PBE0 gives Cr2O3 in R-3c a low-frequency dielectric constant of 10.2. In the lab, Cr2O3 (R-3c) shows a static permittivity of 11.9.

DFT (r2SCAN) gives KAcTe2 in P63/mmc a low-frequency dielectric constant of 11.1.

r2SCAN+D4 predicts that Na4Be4AsP3 in I4mm (at 6 GPa) has a low-frequency dielectric constant of 10.6.

DFT (r2SCAN) gives orthorhombic Na2BO3H in Pnma, No. 62 a low-frequency dielectric constant of 6.2.